First-principles data

crystal & symmetry & functional & result \\
\hline
Sc4Cu3 & R-3m & SevenNet-l3i5 (machine-learned potential) & cell volume (hexagonal axes) 405.0 Å³; number of atoms in the cell 21 \\
Cu$_{3}$As & Pm$\bar{3}$m & DFT (r2SCAN) & cell volume 92.96 Å³; number of formula units Z 1 \\